{"formula": "PrMn7O12", "sg": "R-3, no. 148", "xc": "r2SCAN+U", "energy above hull [meV/atom]": 12, "states at Fermi level [per eV per atom]": 0.11, "unenhanced Sommerfeld coefficient [mJ/(mol K²)]": 5.0, "density [g/cm³]": 5.70, "net moment without 4f moments [μB per formula unit]": 28.00}
{"formula": "ScNi4P2", "sg": "P42/mnm", "xc": "r²SCAN", "energy above hull [meV/atom]": 0.0, "cohesive energy [eV/atom]": 5.06, "states at Fermi level [per eV per atom]": 0.68, "unenhanced Sommerfeld coefficient [mJ/(mol K²)]": 11.20, "density [g/cm³]": 6.75}
{"formula": "Ca3LaRh8", "sg": "R3m, no. 160", "xc": "r²SCAN", "energy above hull [meV/atom]": 4, "cohesive energy [eV/atom]": 4.99, "states at Fermi level [per eV per atom]": 0.91, "unenhanced Sommerfeld coefficient [mJ/(mol K²)]": 25.8, "density [g/cm³]": 8.35}
{"formula": "ScHfCoNi", "sg": "F-43m", "xc": "r²SCAN", "energy above hull [meV/atom]": 66, "cohesive energy [eV/atom]": 5.32, "states at Fermi level [per eV per atom]": 0.70, "unenhanced Sommerfeld coefficient [mJ/(mol K²)]": 6.60, "density [g/cm³]": 8.97, "formation energy with spin-orbit coupling [eV/atom]": -0.379}